{"compound": "Mg8Ag6AlSn", "space_group": "I4/mmm", "method": "HSE06 hybrid DFT", "unit cell volume (Z = 2) [Å³]": 615.1}
{"compound": "MgZn2O3", "space_group": "I-4m2", "method": "MACE-MPA-0 (machine-learned potential)", "unit cell volume [Å³]": 148.2, "number of atoms in the cell": 12}